Formula; Space group; System; Theory; Remark; Result
cubic ZnPbK2F6; No. 225; -; DFT (PBEsol); -; directional harmonic mean hole mass ⟨1/mh*⟩⁻¹ 0.843 mₑ
monoclinic Cd2PtPd2O8; No. 12; -; r2SCAN meta-GGA; -; "directional harmonic mean hole mass ⟨1/mh*⟩⁻¹ 3.180 mₑ; optical transition energy (median) 4.303 eV"
X2-Y2SiO5; No. 15; (010) biaxial strain, ε = +1%; DFT (PBEsol); doubtful; directional harmonic mean hole mass ⟨1/mh*⟩⁻¹ 1.866 mₑ
Cd3HgSSeTe2; Amm2; -; HSE06 hybrid DFT; -; "directional harmonic mean hole mass ⟨1/mh*⟩⁻¹ 0.204 mₑ; energy of mixing ΔE_mix (reference states: Hg4SSeTe2 and Cd4SSeTe2, both in space group Amm2) 4.671 meV per atom"
orthorhombic GaLaSe2; No. 31; -; TASK; -; directional harmonic mean hole mass ⟨1/mh*⟩⁻¹ 0.387 mₑ
orthorhombic ZnCd2MgSe4; No. 25; -; DFT (PBEsol); -; "directional harmonic mean hole mass ⟨1/mh*⟩⁻¹ 0.247 mₑ; shear modulus (VRH average) 17.57 GPa; E_Hill 47.49 GPa; ν_VRH 0.352; polycrystalline longitudinal elastic wave velocity vl 3.913 km/s"
monoclinic ZrHf2Pb2O8; No. 12; pressure: 10 GPa; DFT (PBEsol); -; "directional harmonic mean hole mass ⟨1/mh*⟩⁻¹ 0.743 mₑ; optical transition energy (median) 7.080 eV"
monoclinic Nb2AlLaO8; No. 3; -; HSE06 hybrid DFT; doubtful; directional harmonic mean hole mass ⟨1/mh*⟩⁻¹ 2.667 mₑ
monoclinic C16H6S6; No. 15; pressure: 6 GPa; DFT-LDA; -; directional harmonic mean hole mass ⟨1/mh*⟩⁻¹ 0.840 mₑ
cubic SiCl4; No. 217; pressure: 1 GPa; rVV10; -; directional harmonic mean hole mass ⟨1/mh*⟩⁻¹ 1.611 mₑ
rhombohedral AlScAg2O4; No. 166; -; r2SCAN meta-GGA; doubtful; directional harmonic mean hole mass ⟨1/mh*⟩⁻¹ 1.179 mₑ
In2O3; C2/m; -; r2SCAN meta-GGA; -; directional harmonic mean hole mass ⟨1/mh*⟩⁻¹ 1.220 mₑ
triclinic AuAgLa2O4; No. 2; uniaxially strained by +2% along [010]; r2SCAN meta-GGA; doubtful; directional harmonic mean hole mass ⟨1/mh*⟩⁻¹ 0.846 mₑ
monoclinic AuRbCl4; No. 15; -; r2SCAN meta-GGA; doubtful; directional harmonic mean hole mass ⟨1/mh*⟩⁻¹ 3.121 mₑ
monoclinic SnGeSSe; No. 6; under +2.25% shear between [100] and [001]; GLLB-SC; -; directional harmonic mean hole mass ⟨1/mh*⟩⁻¹ 0.833 mₑ
tetragonal Tl2SeCl4Br2; No. 139; (001) biaxial strain, ε = +1.5%; SCAN; -; directional harmonic mean hole mass ⟨1/mh*⟩⁻¹ 2.076 mₑ
orthorhombic CBr3F; No. 62; pressure: 6 GPa; r2SCAN+D3(BJ); -; directional harmonic mean hole mass ⟨1/mh*⟩⁻¹ 1.550 mₑ
CsKNa3H5; Cm; -; r2SCAN meta-GGA; -; "directional harmonic mean hole mass ⟨1/mh*⟩⁻¹ 1.394 mₑ; largest normal-mode wavenumber at the simulation cell's Brillouin-zone center 864.9 cm^-1"
rhombohedral MgSiO3; No. 155; -; LMBJ; doubtful; directional harmonic mean hole mass ⟨1/mh*⟩⁻¹ 3.443 mₑ
C7Br5N; Pc; -; HSEsol; doubtful; directional harmonic mean hole mass ⟨1/mh*⟩⁻¹ 2.284 mₑ
Zn4TeS3; Pm; -; rVV10; -; "directional harmonic mean hole mass ⟨1/mh*⟩⁻¹ 0.298 mₑ; shear modulus (VRH average) 21.03 GPa; E_Hill 52.40 GPa; ν_VRH 0.246"
monoclinic Zn2Be2Te3S; No. 8; -; r2SCAN meta-GGA; -; "directional harmonic mean hole mass ⟨1/mh*⟩⁻¹ 0.323 mₑ; largest normal-mode wavenumber at the simulation cell's Brillouin-zone center 529.5 cm^-1; energy of mixing ΔE_mix (reference states: BeZnS2 and BeZnTe2, both in space group Cm) 63.86 meV per atom"
monoclinic Ga2F3; No. 12; -; DFT-LDA; doubtful; directional harmonic mean hole mass ⟨1/mh*⟩⁻¹ 2.241 mₑ
orthorhombic Li2GeO3; No. 44; -; r2SCAN meta-GGA; -; directional harmonic mean hole mass ⟨1/mh*⟩⁻¹ 2.193 mₑ
monoclinic GaLaOSeS; No. 11; -; HSE12s+SOC; doubtful; directional harmonic mean hole mass ⟨1/mh*⟩⁻¹ 0.577 mₑ
hexagonal Sr5BaO6; No. 189; -; mBEEF; -; "directional harmonic mean hole mass ⟨1/mh*⟩⁻¹ 0.940 mₑ; energy of mixing ΔE_mix (reference states: BaO and SrO, both in space group P63/mmc) 10.52 meV per atom"
orthorhombic NbAlO4; No. 65; -; DFT (PBEsol); -; "directional harmonic mean hole mass ⟨1/mh*⟩⁻¹ 1.651 mₑ; shear modulus (VRH average) 118.7 GPa; E_Hill 301.9 GPa; ν_VRH 0.272; polycrystalline longitudinal elastic wave velocity vl 8.761 km/s"
orthorhombic Sr4SSe3; No. 47; -; DFT (PBEsol); -; "directional harmonic mean hole mass ⟨1/mh*⟩⁻¹ 0.426 mₑ; shear modulus (VRH average) 30.46 GPa; E_Hill 75.20 GPa; ν_VRH 0.234; polycrystalline longitudinal elastic wave velocity vl 4.446 km/s"
monoclinic InAuCs2H6; No. 8; -; r2SCAN meta-GGA; -; "directional harmonic mean hole mass ⟨1/mh*⟩⁻¹ 1.497 mₑ; shear modulus (VRH average) 4.33 GPa; E_Hill 11.26 GPa; ν_VRH 0.300; polycrystalline longitudinal elastic wave velocity vl 1.853 km/s"
Ba2AuAs; R3m; -; r2SCAN meta-GGA; doubtful; directional harmonic mean hole mass ⟨1/mh*⟩⁻¹ 2.812 mₑ
monoclinic In2AgCuS3Te; No. 8; -; r2SCAN meta-GGA; doubtful: the gap is so narrow that the bands may be inverted; directional harmonic mean hole mass ⟨1/mh*⟩⁻¹ 0.170 mₑ
triclinic PtHfS4; No. 1; pressure: 6 GPa; r2SCAN+D3(BJ); -; directional harmonic mean hole mass ⟨1/mh*⟩⁻¹ 0.615 mₑ